{"compound": "hexagonal VAs", "space_group": "P6_3/mmc", "system": "in the VP lattice", "method": "GGA-PBE", "density of states within about 0.2 eV of the Fermi energy [states/eV per atom]": 0.596, "average vF [10⁵ m/s]": 2.464}
{"compound": "B2 TiRu", "space_group": "Pm-3m", "system": "at 3 GPa", "method": "GGA-PBE", "density of states within about 0.2 eV of the Fermi energy [states/eV per atom]": 0.269, "average vF [10⁵ m/s]": 6.434}
{"compound": "fluorite-type PtGa2", "space_group": "Fm-3m", "system": "on the lattice of PtAl2", "method": "GGA-PBEsol", "density of states within about 0.2 eV of the Fermi energy [states/eV per atom]": 0.370, "average vF [10⁵ m/s]": 10.81}
{"compound": "tetragonal CuAl2", "space_group": "P4/mmm", "system": "in the IrAl2 lattice", "method": "WC", "density of states within about 0.2 eV of the Fermi energy [states/eV per atom]": 0.343, "average vF [10⁵ m/s]": 9.787}